formula  space group  method  result
Zn2Al3  P-1  PBE  unit cell volume 81.07 Å³; number of atoms in the cell 5
V5FeRu2  Cmmm  HSE06  cell volume (16 atoms) 201.8 Å³
C20H24N2O6  P-1  r2SCAN+rVV10  conventional cell volume 454.0 Å³; number of atoms in the cell 52
LiNbSe3  C2  PET-MAD-S 1.6 (machine-learned potential)  volume of the conventional unit cell 220.7 Å³; number of atoms in the cell 10
K2B2ZrO6  R-3m  optB88-vdW  volume of the unit cell (hexagonal axes, Z = 3) 422.1 Å³
W3NiGa2C  Fd-3m  PBEsol  volume of the conventional unit cell 1412 Å³; number of atoms in the cell 112
RuBe2  P-62m  r2SCAN  unit cell volume (Z = 3) 94.68 Å³; volume per atom 10.52 Å³
CdBe2S2Se  Imm2  r2SCAN  cell volume V (Z = 2) 219.7 Å³